According to G0W0 from r2SCAN, before the exciton, orthorhombic Cs2HfO3 [Cmcm] has a theoretical E_g (G0W0, no excitonic correction) of 6.21 eV.
At the G0W0 from r2SCAN, before the exciton level, orthorhombic BO3Y [Pnma] shows a theoretical E_g (G0W0, no excitonic correction) of 7.68 eV.
At the G0W0 from r2SCAN, before the exciton level, CaIn2Se4 [R-3m] shows a theoretical E_g (G0W0, no excitonic correction) of 1.42 eV.